## CuH (space group P63mc)
DFT-r2SCAN results
total spin moment: 0.00 μB/formula unit

## LiLaSn$_{2}$ (space group No. 63)
DFT-r2SCAN results
total spin moment: 0.00 μB/formula unit

## Cs$_{2}$CuH$_{4}$ (space group No. 139)
DFT-HSE06 results
remark: another spin order may be lower
total spin moment: 1.00 μB/formula unit

## Sr3Ni4Zn4 (space group Immm)
DFT-r2SCAN results
total spin moment: 0.00 μB/formula unit

## NaCl-type CsH
DFT-PBE results
total spin moment: 0.00 μB/formula unit

## SrNdGaO$_{4}$ (space group No. 62)
DFT-r2SCAN results
remark: 4f moments left out
total spin moment: 0.00 μB/formula unit

## Gd$_{3}$La$_{5}$Ir$_{2}$Pb$_{2}$ (space group No. 216)
PBE+U results
total spin moment: 0.00 μB/formula unit

## Ca$_{2}$IrInO$_{6}$ (space group No. 12)
r2SCAN+rVV10 results
remark: another spin order may be lower
total spin moment: 2.00 μB/formula unit

## Na$_{2}$Li$_{3}$MnO$_{4}$ (space group No. 41)
DFT-r2SCAN results
remark: another spin order may be lower
total spin moment: 4.0 μB/formula unit

## trigonal VWS₂Se₂ (space group P3m1, trigonal)
DFT-PBE results
remark: another spin order may be lower
total spin moment: 0.84 μB/formula unit

## Li$_{2}$PbMnCl$_{6}$ (space group No. 148)
DFT-r2SCAN results
remark: another spin order may be lower
total spin moment: 5.0 μB/formula unit

## NaAsS2 (space group R-3)
DFT-r2SCAN results
total spin moment: 0.00 μB/formula unit

## Ca$_{4}$RhV$_{3}$O$_{12}$ (space group No. 2)
r2SCAN+U results
total spin moment: 0.00 μB/formula unit

## CuMoCl$_{4}$ (space group No. 2)
r2SCAN+rVV10 results
total spin moment: 0.00 μB/formula unit

## SmTi$_{2}$Ir$_{2}$ (space group No. 139)
DFT-r2SCAN results
remark: 4f moments left out
total spin moment: 0.00 μB/formula unit

## NiCo (space group No. 10)
DFT-r2SCAN results
remark: another spin order may be lower
total spin moment: 2.56 μB/formula unit

## LiMg2IO6 (space group R3)
DFT-r2SCAN results
total spin moment: 0.00 μB/formula unit

## K2MnP2O7 (space group Pmmn)
r2SCAN+U results
total spin moment: 0.00 μB/formula unit

## V2O3 (space group Iba2)
r2SCAN+U results
total spin moment: 0.00 μB/formula unit

## NaSn$_{2}$F$_{5}$ (space group No. 2)
r2SCAN+rVV10 results
total spin moment: 0.00 μB/formula unit

## BaAg2GeTe4 (space group I222)
r2SCAN+rVV10 results
total spin moment: 0.00 μB/formula unit

## AlGeTe (space group No. 166)
DFT-r2SCAN results
total spin moment: 0.00 μB/formula unit

## Co$_{18}$Au$_{20}$Ge$_{3}$ (space group No. 143)
DFT-r2SCAN results
remark: the magnetic order is undecided
total spin moment: 31.65 μB/formula unit

## TlEuPS$_{4}$ (space group No. 62)
r2SCAN+rVV10 results
total spin moment: 0.00 μB/formula unit